DFT results

formula & symmetry & case & functional & remark & result \\
\hline
Rb$_2$SiAs$_2$ & Ibam & - & r²SCAN+rVV10 shifted to the HSE06 gap & - & calculated E$_{onset}$ − E$_g$ 0.54 eV; E$_{onset}$ (direct absorption, α = 10/μm) 2.55 eV; direct-transition absorption coefficient α(589 nm) 0.00 per μm; ideal solar cell efficiency η (thickness L = 0.5 μm, direct absorption) 12.5 % \\
AgAcCaTe$_3$ & P2$_1$/m & Mg-on-Ac substitution, at the allowed chemical potentials that minimize its formation energy & r²SCAN+rVV10 with HSE06 band edges & - & defect formation energy at the valence band maximum (q = 0) 1.68 eV; defect formation energy at the valence band maximum (q = -1) 1.72 eV \\
SnCa$_3$I$_8$ & R$\bar{3}$m & 119Sn Mössbauer spectroscopy & r²SCAN+rVV10 & - & Sn isomer shift relative to CaSnO$_3$ or SnO$_2$ 4.07 mm/s; quadrupole splitting ΔE$_Q$ of Sn -0.03 mm/s; electric field gradient (EFG) V$_{zz}$ at tin nuclei 0.34 ×10²¹ V/m²; EFG asymmetry (Sn) 0.00 \\
Pu$_2$LaF$_{11}$ & Ibam & - & r²SCAN+U & - & mean atoms-in-molecules (AIM) charge on La 2.44 e; mean atoms-in-molecules (AIM) charge on Pu 2.84 e; mean atoms-in-molecules (AIM) charge on F -0.74 e \\
SnGe$_3$Te$_4$ (11$\bar{2}$0) surface & R3m & top layer a half-occupied layer of Ge$_2$Te$_2$, then SnGeTe$_2$ & r²SCAN+rVV10 & - & mean in-plane tensile surface stress 0.2 N/m \\
Ir$_2$Ba$_3$H$_{12}$ & P$\bar{3}$m1 & - & r2SCAN & - & bulk modulus B 37 GPa \\
V$_2$AlScO$_6$ & P1 & - & r²SCAN+U & - & gravimetric heat capacity at constant volume (298 K) 0.672 J g⁻¹ K⁻¹ \\
InGa3O6 & Cm & - & r2SCAN & - & modulus of elasticity in shear 55.7 GPa; elastic modulus 141 GPa; Poisson coefficient 0.26; crystal density 5.97 g/cm³; modulus of hydrostatic compression 87.1 GPa; A$_U$ 1.6 \\
PtIr$_2$Ti$_3$ & P4/mmm & +2.4% (001) biaxial strain, out-of-plane dimension fixed & PBEsol & - & frequency of the lowest Γ-point optical mode (negative values denote imaginary frequencies) 57.06 1/cm \\
a-SiBC (atomic ratio Si:B:C = 34:44:22, ρ = 2.098 g/cm³) & - & - & r²SCAN+rVV10 & a learned potential made the glass; the alloy has partly unmixed; this method failed its lab check; its conductivities tend to be low & Allen–Feldman thermal conductivity κ$_{AF}$ at T = 100 K 0.389 W/m-K; Allen–Feldman thermal conductivity κ$_{AF}$ at T = 150 K 0.590 W/m-K; Allen–Feldman thermal conductivity κ$_{AF}$ at T = 200 K 0.730 W/m-K; Allen–Feldman thermal conductivity κ$_{AF}$ at T = 250 K 0.824 W/m-K; Allen–Feldman thermal conductivity κ$_{AF}$ at T = 400 K 0.968 W/m-K; Allen–Feldman thermal conductivity κ$_{AF}$ at T = 500 K 1.01 W/m-K \\
NiPt$_3$Mn$_4$ & P4/mmm & - & HISS & - & net magnetization 2.38 μ_B/atom \\
VNbO$_4$ & Cmm2 & - & r²SCAN+U and HSE06 & - & maximum polar LO phonon wavenumber 822 1/cm \\
Mn3Sn & Pm-3n & - & r2SCAN & - & mean atoms-in-molecules (AIM) basin volume for Mn 14.5 Å3; mean atoms-in-molecules (AIM) basin volume for Sn 23.5 Å3 \\
CoFeSc$_4$ & P4/mmm & - & r2SCAN & - & intensity reflection coefficient at 450 nm 44 %; intensity reflection coefficient at 550 nm 45 %; intensity reflection coefficient at 633 nm 54 %; intensity reflection coefficient at 650 nm 56 % \\
langbeinite K$_2$Ni$_2$S$_3$O$_{12}$ & - & - & r²SCAN+U & - & first-neighbor distance r(S–O) 1.47 Å; first-neighbor distance r(Ni–O) 2.03 Å; first-neighbor distance r(K–O) 2.82 Å \\
Cs$_3$BiAs$_2$O$_8$ & P$\bar{3}$m1 & - & HSE06 & - & calculated bandgap energy 4.06 eV \\